First-principles data

formula, space group, theory, bulk modulus K [GPa]
Pd7GaGe2, "I4/mmm, #139", r²SCAN, 163
CaY2Te3, "P-3m1, #164", r2SCAN+rVV10, 57
Sc7Zr3S12, "P-3, #147", r2SCAN+rVV10, 93
Ba2GdCu3O6, "P4/mmm, #123", r2SCAN+U, 107
MgFeIn4, "Pmma, #51", r²SCAN, 53
Hf2MnB2, "P4/mbm, #127", GGA-PBEsol, 222
Mg2PdAg, "P4/mmm, #123", r²SCAN, 86
Hf5TiS6, "P-62m, #189", PET-OMAD-S (machine-learned potential), 154
Zr3NiPd3As4, "Pm, #6", r²SCAN, 136
low-temperature clinopyroxene LiVSi2O6, -, r2SCAN+U, 103
La3Ni4Zn2, C2/m, r²SCAN, 82
La2NTe, Cccm, r2SCAN+rVV10, 48